First-principles data

BaSr<sub>3</sub>Co<sub>2</sub>Pd<sub>2</sub>N<sub>2</sub> (space group Fmmm) | SG4 | unit cell volume: 810.0 Å³ | number of formula units Z: 4 | volume per atom: 20.25 Å³
β-GaSe (space group P63/mmc) | r2SCAN+D3(BJ) | unit cell volume: 196.0 Å³ | number of formula units Z: 4
NaZnSH (space group R-3m) | rev-vdW-DF2 | unit cell volume (hexagonal axes, 24 atoms): 401.4 Å³
CaLaSi2 (space group Cmcm) | DFT-r2SCAN | unit cell volume (Z = 4): 398.0 Å³
L12 ScAl3 (space group Pm-3m) | DFT-PBEsol | unit cell volume: 67.48 Å³ | number of atoms in the cell: 4
MoTeSe (space group Pnnm) | HSE06+D3 | unit cell volume: 250.8 Å³ | number of formula units Z: 4 | volume per atom: 20.90 Å³
rhenium germanide ReGe<sub>2</sub> (space group I4/mmm) | DFT-r2SCAN | unit cell volume: 88.97 Å³ | number of formula units Z: 2
Cu3ZnAl2 (space group P4/mmm) | PET-MAD-S 1.6 (machine-learned potential) | unit cell volume: 76.41 Å³ | number of formula units Z: 1 | volume per atom: 12.74 Å³
Ag2MnGeS4 (space group I-4) | DFT-HSE06 | unit cell volume (16 atoms): 359.9 Å³
intermetallic HfTiNbSn (space group P4mm) | DFT-PBEsol | unit cell volume: 75.79 Å³ | number of formula units Z: 1
Co2Ga3Sn (space group Fmm2) | BEEF-vdW | unit cell volume: 383.5 Å³ | number of atoms in the cell: 24
copper lead telluride Cu<sub>2</sub>PbTe<sub>3</sub> (space group Cm) | DFT-PBEsol | unit cell volume (12 atoms): 347.1 Å³
Nb7Ge3 (space group Pnma) | DFT-r2SCAN | unit cell volume (40 atoms): 694.8 Å³ | volume per atom: 17.37 Å³
intermetallic Zr<sub>5</sub>VRu<sub>4</sub> (space group P4/mmm) | DFT-PBEsol (remark: not the ground state; doubtful) | unit cell volume: 170.0 Å³ | number of formula units Z: 1 | volume per atom: 17.00 Å³
YAs<sub>2</sub>P<sub>3</sub> (space group P2<sub>1</sub>/m) | DFT-r2SCAN | unit cell volume: 264.6 Å³ | number of atoms in the cell: 12 | volume per atom: 22.05 Å³
intermetallic LuIr<sub>4</sub>Au (space group F-43m) | DFT-PBEsol | unit cell volume (24 atoms): 397.0 Å³
spinel CdAl2O4 (space group Fd-3m) | SevenNet-0 (machine-learned potential) | unit cell volume (56 atoms): 607.9 Å³
YNiB2 (space group Amm2) | MACE-MPA-0 (machine-learned potential) | unit cell volume (8 atoms): 109.4 Å³
scandium aluminum nitride Sc<sub>5</sub>AlN<sub>6</sub> (space group P2/m) | SevenNet-l3i5+D3(BJ) (machine-learned potential) | unit cell volume (12 atoms): 129.2 Å³ | volume per atom: 10.77 Å³
CdGeO<sub>3</sub> ilmenite | DFT-r2SCAN | unit cell volume (hexagonal axes, Z = 6): 339.7 Å³
intermetallic Cu<sub>2</sub>Al<sub>3</sub> (space group P-3m1) | EAM (force field) | unit cell volume (Z = 1): 79.78 Å³
SnCGeSi<sub>5</sub> (space group Pmm2) | DFT-r2SCAN | unit cell volume (Z = 1): 153.0 Å³ | volume per atom: 19.12 Å³
intermetallic Ca<sub>2</sub>RuIn (space group C2/m) | DFT-r2SCAN | unit cell volume (96 atoms): 2510 Å³ | volume per atom: 26.15 Å³
Ti5In (space group Cmmm) | DFT-r2SCAN | unit cell volume (Z = 2): 213.9 Å³